Computed values

Calculations on Ag4SiO4 [P4_2/n, tetragonal] with r2SCAN meta-GGA yield a net magnetic moment of 0.00 μB per formula unit.

Calculations on rhombohedral CuI [R-3m, rhombohedral] with HSE06+D3 yield a net magnetisation of 0.00 μB per formula unit.

With GGA-PBE, we obtain for Al4Co15Ta [P4/mmm, tetragonal] (remark: another spin order may be lower) a total magnetic moment of 17.32 μB/formula unit.

Calculations on Ca4N [P-3m1, trigonal] with BEEF-vdW yield a magnetic moment of 0.00 μB/formula unit.

Calculations on EuH2 [Pnma, orthorhombic] with PBEsol+SOC yield a net moment of 7.0 μB/formula unit.

Calculations on Co4Ti3Fe [Im-3m] with GGA-PBEsol (remark: another spin order may be lower) yield a magnetic moment of 4.87 μB per formula unit.

Calculations on Al3Pt2Fe [P-3m1, trigonal] with r2SCAN meta-GGA yield a net magnetic moment per f.u. of 0.00 μ_B.

With GGA-PBEsol, we obtain for Cr2Ti2HfN5 [R-3m, rhombohedral] (remark: not the ground state) a total spin moment of 3.82 μB/formula unit.

With r2SCAN+rVV10, we obtain for CuVBr4 [Cmcm] (remark: the magnetic order is undecided) a total magnetic moment of 2.00 μB per formula unit.

Calculations on Ba2Na2TeF4 [Cmmm, orthorhombic] with r2SCAN meta-GGA yield a total magnetic moment of 0.00 μB per formula unit.

Calculations on ZrRh2O5 [C2/c, monoclinic] with r2SCAN meta-GGA yield a net moment per formula unit of 0.00 μB.

With HSE06 hybrid DFT, we obtain for Na2CdO2 [C2/c] a net moment of 0.00 μB/formula unit.

Calculations on Ni24Mn3Ge4Sb [Pm-3m, cubic] with r2SCAN meta-GGA yield a net magnetic moment per f.u. of 20.05 μ_B.

Calculations on TiGeSb [P4/nmm] with r2SCAN meta-GGA yield a total spin moment of 0.00 μB/formula unit.

With r2SCAN+rVV10, we obtain for WNaS4 [P2, monoclinic] a net magnetic moment of 0.00 μB/formula unit.

Calculations on TiFe2NiO6 [R3, rhombohedral] with r2SCAN+U yield a net magnetisation of 2.0 μB per formula unit.